Simulation summary

| Crystal | Space group | Method | Remark | Heat of formation [eV atom⁻¹] |
|---|---|---|---|---|
| Au$_2$CoLa$_8$ | C2/m | r2SCAN meta-GGA | - | -0.32 |
| Ga$_8$Co$_2$Mn | Cmmm | HSE06 hybrid DFT | doubtful: it includes the strain energy of another functional's geometry | -0.04 |
| Sc2ZrGaC | P4/mmm | MACE-MPA-0 (machine-learned potential) | - | -0.66 |
| Zn$_6$Nb$_6$N | Fd$\bar{3}$m | r2SCAN meta-GGA | - | -0.46 |